With LAK, we obtain for PtAs2 (space group Pa-3) a unit cell volume (Z = 4) of 226.0 Å³.
Calculations on BaBi2HfO6 (space group R3, No. 146) with r2SCAN yield a volume of the unit cell (hexagonal axes, Z = 3) of 487.1 Å³.
Calculations on In2Al2NSb3 (space group P-4m2) with PBEsol yield a volume of the unit cell (Z = 1) of 209.8 Å³ and a volume per atom of 26.22 Å³.
With r2SCAN, we obtain for Cs2PbSn (space group Cmm2) a volume of the unit cell of 848.8 Å³ and a number of formula units Z of 4.
With EAM (force field), we obtain for L10 FeNi (space group P4/mmm, No. 123) a volume of the unit cell of 20.64 Å³ and a number of atoms in the cell of 2.
With MACE-MPA-0 (machine-learned potential), we obtain for NbO6Sr2Zr (space group I4/m, No. 87) a unit-cell volume (20 atoms) of 279.1 Å³.
Calculations on PtTa3 (space group Pm-3n, No. 223) with N12-SX yield a volume of the unit cell of 140.1 Å³, a number of formula units Z of 2 and a volume per atom of 17.51 Å³.
With PBEsol, we obtain for Fr2H6Pd (space group Fm-3m, No. 225) a cell volume V (36 atoms) of 735.4 Å³ and a volume per atom of 20.43 Å³.
Calculations on Ir4InSb12 (space group Im-3) with r2SCAN yield a unit cell volume of 825.2 Å³ and a number of formula units Z of 2.
With r2SCAN, we obtain for laurionite-type lead hydroxyiodide a volume of the conventional unit cell (16 atoms) of 353.8 Å³.
Calculations on LuCmO3 (space group Cmcm, No. 63) with r2SCAN yield a cell volume of 272.6 Å³ and a number of atoms in the cell of 20.
With HSE06, we obtain for 211 MAX phase vanadium aluminum carbide a volume of the conventional unit cell of 92.60 Å³ and a number of atoms in the cell of 8.
With r2SCAN, we obtain for Ba4Ge2MgN6 (space group Fddd, No. 70) a cell volume of 1925 Å³ and a number of atoms in the cell of 104.
With PBEsol, we obtain for B2 AlPt a volume of the conventional unit cell (Z = 1) of 28.66 Å³.
With r²SCAN+rVV10, we obtain for P4S6 (tetraphosphorus hexasulfide) (space group P21/c, No. 14) a volume of the unit cell of 938.4 Å³ and a number of atoms in the cell of 40.
Calculations on In2SSe (space group P63mc, No. 186) with r²SCAN+D3(BJ) yield a unit-cell volume of 224.4 Å³ and a number of formula units Z of 2.
Calculations on CuIn2LiSe4 (space group I-4, No. 82) with PBEsol yield a unit cell volume (16 atoms) of 398.4 Å³.
Calculations on L10 NiPd with PBE yield a unit cell volume (2 atoms) of 26.53 Å³ and a volume per atom of 13.26 Å³.
With r2SCAN, we obtain for BaAg2SnSSe3 (space group Cm) a unit cell volume of 440.6 Å³ and a number of formula units Z of 2.
With PBEsol+D3, we obtain for AgAs2Au2K3 (space group C2/m, No. 12) a volume of the unit cell (16 atoms) of 408.2 Å³.
Calculations on AgCNS (space group P21/m, No. 11) with rVV10 yield a cell volume (8 atoms) of 152.5 Å³.
With r2SCAN, we obtain for IrRh6V (space group P4/mmm, No. 123) a cell volume of 109.3 Å³, a number of formula units Z of 1 and a volume per atom of 13.66 Å³.
Calculations on Sc2MoO6 (space group P321) with r2SCAN yield a conventional cell volume (27 atoms) of 313.7 Å³ and a volume per atom of 11.62 Å³.
With r²SCAN+rVV10, we obtain for La2Sb4ScY (space group P2/m, No. 10) a volume of the conventional unit cell (8 atoms) of 247.8 Å³.